Simulation summary

According to optB86b-vdW, GeTe in P63mc, hexagonal has an interlayer sliding barrier (at the harder gap if there are two) of 24.06 meV/Å².